* MgZnGa₆ intermetallic (P4/mmm, No. 123): DFT-PBEsol volume of the unit cell (8 atoms) 138.4 Å³, volume per atom 17.30 Å³
* bismuth silicon oxide (I23, No. 197): r2SCANh unit-cell volume (Z = 2) 1038 Å³
* CsRb₂InBrCl₃ (Pm, No. 6): r2SCAN+rVV10 conventional cell volume 296.5 Å³, number of formula units Z 1
* stannite-type CZGeSe: DFT-PBEsol unit-cell volume (Z = 2) 344.0 Å³
* GeSi₃ (P2/m, No. 10): DFT (LDA) cell volume V 162.4 Å³, number of formula units Z 2
* platinum zinc arsenide (Pt₃Zn₃As₂) (Pmm2, No. 25): PET-OMat-S (machine-learned potential) unit cell volume (Z = 1) 128.5 Å³, volume per atom 16.06 Å³
* nickel orthovanadate (Cmce, No. 64): DFT-r2SCAN unit cell volume 547.6 Å³, number of formula units Z 4
* mercury zinc sulfide (Hg₄ZnS₅) (I4̄m2, No. 119): PET-OMAD-S (machine-learned potential) volume of the conventional unit cell 479.2 Å³, number of atoms in the cell 20
* iron ditelluride (C2/m, No. 12): r2SCAN+rVV10 conventional cell volume (54 atoms) 1178 Å³
* MgBeSi₂P₄ (I4̄, No. 82): DFT-r2SCAN unit cell volume 299.8 Å³, number of atoms in the cell 16, volume per atom 18.74 Å³
* Sr4LaBiTe4 (I4/m): r2SCAN+rVV10 unit cell volume 740.2 Å³, number of atoms in the cell 20
* Ga2AlPAs2 (I-4m2): DFT-PBEsol unit-cell volume 262.6 Å³, number of atoms in the cell 12
* Bi2TeS2 (R3m): r2SCANh conventional cell volume (hexagonal axes) 448.4 Å³, number of formula units Z 3
* Hg2CdTe2Se (Cmc21): DFT-r2SCAN cell volume 798.2 Å³, number of atoms in the cell 24
* Nb₂Ni₃Rh₃ intermetallic (Pmmm, No. 47): DFT-r2SCAN volume of the unit cell (8 atoms) 106.6 Å³
* Na₄Zn₄AsP₃ (P4̄3m, No. 215): DFT-PBE volume of the conventional unit cell 237.3 Å³, number of formula units Z 1